{"formula": "tetragonal TaNbWMn", "sg": "P4mm", "xc": "DFT (r2SCAN)", "electronic DOS at the Fermi energy [per eV per atom]": 0.60}
{"formula": "orthorhombic Ti4VN", "sg": "Cmc2_1", "xc": "DFT (r2SCAN)", "electronic DOS at the Fermi energy [per eV per atom]": 0.73}
{"formula": "Sr2PdCu2", "sg": "C2/m", "xc": "DFT (r2SCAN)", "electronic DOS at the Fermi energy [per eV per atom]": 0.41}
{"formula": "orthorhombic Nb12PtAu3", "sg": "Pmmm", "xc": "DFT (r2SCAN)", "electronic DOS at the Fermi energy [per eV per atom]": 1.46}
{"formula": "NdNi4Si", "sg": "Cmmm", "xc": "DFT (r2SCAN)", "electronic DOS at the Fermi energy [per eV per atom]": 0.64}
{"formula": "orthorhombic Ba5Au2Ga2", "sg": "Cmce", "xc": "DFT (r2SCAN)", "electronic DOS at the Fermi energy [per eV per atom]": 0.80}
{"formula": "monoclinic Sr3Ga2Al", "sg": "P2_1/c", "xc": "DFT (r2SCAN)", "electronic DOS at the Fermi energy [per eV per atom]": 0.50}
{"formula": "Ta5FeRu4", "sg": "P4/mmm", "xc": "DFT (r2SCAN)", "electronic DOS at the Fermi energy [per eV per atom]": 0.56}